First-principles data

Sr2(CN2)BrCl (Cm) / r2SCAN meta-GGA / unit cell volume (Z = 2) 310.7 Å³